Simulation summary

compound & space group & expt. & functional & result \\
\hline
tetragonal Pt$_6$AuGa intermetallic & P4/mmm & - & r2SCAN & distance to the convex hull 55 meV/atom; cohesive energy per atom 5.23 eV/atom; Fermi-level density of states 1.03 per eV per atom; bare electronic specific heat coefficient γ 19.36 mJ/(mol K²); calculated density 19.41 g cm⁻³; formation energy per atom including spin-orbit coupling -0.170 eV/atom \\
Ti4Ir2In5 & P2/m & - & r2SCAN & distance to the convex hull 33 meV/atom; cohesive energy per atom 4.58 eV/atom; Fermi-level density of states 0.35 per eV per atom; bare electronic specific heat coefficient γ 9.0 mJ/(mol K²); calculated density 9.21 g cm⁻³; formation energy per atom including spin-orbit coupling -0.487 eV/atom \\
PbZr$_2$C MAX phase & - & density 9.2 g/cm³ (M2AX (211 MAX phase), theoretical density from lattice parameters) & r2SCAN & distance to the convex hull 0.0 meV/atom; cohesive energy per atom 6.25 eV/atom; Fermi-level density of states 0.41 per eV per atom; bare electronic specific heat coefficient γ 3.88 mJ/(mol K²); calculated density 8.93 g cm⁻³; formation energy per atom including spin-orbit coupling -0.801 eV/atom \\
ScFeB2 & Pnma & - & r2SCAN & distance to the convex hull 89 meV/atom; cohesive energy per atom 5.86 eV/atom; Fermi-level density of states 0.18 per eV per atom; bare electronic specific heat coefficient γ 1.68 mJ/(mol K²); calculated density 4.99 g cm⁻³ \\
Cu3Au-type Pd$_3$Mn & - & - & r2SCAN & distance to the convex hull 0.0 meV/atom; cohesive energy per atom 4.24 eV/atom; Fermi-level density of states 0.79 per eV per atom; bare electronic specific heat coefficient γ 7.44 mJ/(mol K²); calculated density 10.46 g cm⁻³ \\
tetragonal Y$_2$NiRh$_3$Ge$_4$ (yttrium nickel rhodium germanide) & P$\bar{4}$m2 & - & r2SCAN & distance to the convex hull 80 meV/atom; cohesive energy per atom 5.29 eV/atom; Fermi-level density of states 0.55 per eV per atom; bare electronic specific heat coefficient γ 12.9 mJ/(mol K²); calculated density 8.05 g cm⁻³ \\
Sc4FeAl3 & P4/mmm & - & r2SCAN & distance to the convex hull 35 meV/atom; cohesive energy per atom 4.31 eV/atom; Fermi-level density of states 0.55 per eV per atom; bare electronic specific heat coefficient γ 10.32 mJ/(mol K²); calculated density 3.54 g cm⁻³ \\
Sc4Ni2Cu & R-3m & - & r2SCAN & distance to the convex hull 61 meV/atom; cohesive energy per atom 4.48 eV/atom; Fermi-level density of states 0.70 per eV per atom; bare electronic specific heat coefficient γ 11.62 mJ/(mol K²); calculated density 4.82 g cm⁻³ \\
tetragonal NbSiP & P4/nmm & - & r2SCAN & distance to the convex hull 16 meV/atom; cohesive energy per atom 5.55 eV/atom; Fermi-level density of states 0.23 per eV per atom; bare electronic specific heat coefficient γ 1.59 mJ/(mol K²); calculated density 5.54 g cm⁻³ \\
monoclinic Tl$_3$LiSb$_2$Se$_6$ & C2/m & - & r2SCAN+rVV10 & distance to the convex hull 26 meV/atom; cohesive energy per atom 3.01 eV/atom; Fermi-level density of states 0.39 per eV per atom; bare electronic specific heat coefficient γ 10.9 mJ/(mol K²); calculated density 7.16 g cm⁻³; formation energy per atom including spin-orbit coupling -0.443 eV/atom \\
rhombohedral Hf$_2$V$_3$Ru intermetallic & R$\bar{3}$m & - & r2SCAN & distance to the convex hull 0.0 meV/atom; cohesive energy per atom 5.84 eV/atom; Fermi-level density of states 0.78 per eV per atom; bare electronic specific heat coefficient γ 11.04 mJ/(mol K²); calculated density 10.51 g cm⁻³; formation energy per atom including spin-orbit coupling -0.338 eV/atom \\
tetragonal Mg$_2$PdSn$_2$ intermetallic & I4$_1$/amd & - & r2SCAN & distance to the convex hull 19 meV/atom; cohesive energy per atom 3.20 eV/atom; Fermi-level density of states 0.20 per eV per atom; bare electronic specific heat coefficient γ 2.30 mJ/(mol K²); calculated density 6.08 g cm⁻³; formation energy per atom including spin-orbit coupling -0.387 eV/atom \\